Q: What does BEEF-vdW give for Sr$_2$TiIrO$_6$ [C2/m, no. 12] (remark: doubtful: it includes the strain energy of another functional's geometry)?
A: The E$_f$ is -2.44 eV/atom.

Task: estimate the r2SCAN meta-GGA result for TiAl$_4$C$_4$ [P$\bar{3}$m1, no. 164].
Answer: E$_f$ -0.34 eV/atom

Task: estimate the HSE06 hybrid DFT result for Pb$_4$GeSe$_3$Te$_2$ [R$\bar{3}$m, no. 166].
Answer: E$_f$ -0.43 eV/atom

Q: What does PET-OMat-S (machine-learned potential) give for ScCuAg [I4mm, no. 107]?
A: The E$_f$ is -0.26 eV/atom.

Q: What does r2SCAN meta-GGA give for BaGeTeO$_6$ [P$\bar{6}$c2, no. 188]?
A: The E$_f$ is -1.96 eV/atom.

Task: estimate the HSE06+D3 result for BaNd2CuO5 [P4/mbm].
Answer: E$_f$ -2.80 eV/atom

Task: estimate the r2SCAN meta-GGA result for Ni$_5$As$_4$ [C2/m, no. 12].
Answer: E$_f$ -0.21 eV/atom

Q: What does r2SCAN meta-GGA give for Hf$_2$WRu$_5$B$_2$ [P4/mbm, no. 127]?
A: The E$_f$ is -0.65 eV/atom.

Task: estimate the DFT-LDA result for Ga$_4$N$_3$P [Pm, no. 6] (remark: doubtful: it includes the strain energy of another functional's geometry).
Answer: E$_f$ -0.61 eV/atom

Task: estimate the r2SCAN meta-GGA result for pyrochlore calcium pyrotantalate.
Answer: E$_f$ -3.31 eV/atom

Q: What does r²SCAN+U give for barium nickel trioxide [Pnma, no. 62] (non-spin-polarized)?
A: The E$_f$ is -1.88 eV/atom.

Q: What does DFT-LDA give for ZrSnSe$_4$ [P2$_1$/m, no. 11] (remark: doubtful: it includes the strain energy of another functional's geometry)?
A: The E$_f$ is -0.84 eV/atom.

Task: estimate the r²SCAN+rVV10 result for MgMn2Rh2P4 [P-3m1].
Answer: E$_f$ -0.54 eV/atom

Task: estimate the r2SCAN meta-GGA result for ordered Mg$_2$Sn$_{0.75}$Si$_{0.25}$ [Pm$\bar{3}$m, no. 221].
Answer: E$_f$ -0.23 eV/atom

Q: What does DFT (PBEsol) give for ordered K$_2$Au$_2$Sn$_{0.5}$Si$_{0.5}$ [C2, no. 5]?
A: The E$_f$ is -0.24 eV/atom.

Q: What does r2SCAN meta-GGA give for Y$_5$Cu$_3$ [P$\bar{1}$, no. 2]?
A: The E$_f$ is -0.13 eV/atom.